DFT results

Compound & Space group & Case & Theory & Result \\
\hline
YPdAsO & P4/nmm & - & r²SCAN & plasma frequency ωp 4.03 eV; √⟨v_F²⟩ 5.31 ×10⁵ m/s; ρ0 × λ 16.3 ×10⁻¹⁶ Ω m²; lowest free-carrier plasma energy 0.63 eV; highest plasma frequency ωp in any direction 4.92 eV; figure of merit ρλ along the optimal transport axis 11.0 ×10⁻¹⁶ Ω m² \\
BaNd2CoS5 & I4/mcm & - & r²SCAN & modulus of elasticity in shear 37.1 GPa; Young's modulus (Y) 94.1 GPa; Poisson's ratio 0.27; mass density 5.10 g/cm3; bulk modulus 67.1 GPa; elastic anisotropy (universal index) 0.07 \\
AgIn8Ga7Al16O48 & P2 & treated as non-magnetic & HSE & volume per atom 11.6 Å³ per atom \\
RbNaSrBr4 & P2_1/m & - & r2SCAN+rVV10 & electron density-of-states effective mass 0.39 m_0; effective density of states for electrons at T = 300 K 6.1e+18 cm⁻³; energy of the next conduction band above the lowest one 1.23 eV; hole effective mass mp* 1.9 m_0; m*_DOS,h 3.8 m_0; effective density of states for holes at T = 300 K 1.8e+20 cm⁻³ \\
C17H12O3S & P2_1 & - & r2SCAN+rVV10 & mean C Bader volume 9.9 Å3; mean H Bader volume 6.1 Å3; mean O Bader volume 16.1 Å3; mean S Bader volume 26.1 Å3 \\
LaSbP2 & Cm & - & r²SCAN & Im ε_inter at ħω = 0.5 eV 11; Im ε_inter at ħω = 0.75 eV 9.6; Im ε_inter at ħω = 1 eV 11; Im ε_inter at ħω = 1.25 eV 13; Im ε_inter at ħω = 1.5 eV 19; Im ε_inter at ħω = 2 eV 14 \\
cubic TmMg(110)/cubic ZnS(110) junction & - & - & r2SCAN+rVV10 & shortest interatomic distance across the interface 2.75 Å; interface dipole -0.354 eV \\
Cr2ZrSe4 & C2/m & - & r2SCAN + SOC & total spin magnetisation (μ₀M_spin) 0.59 T \\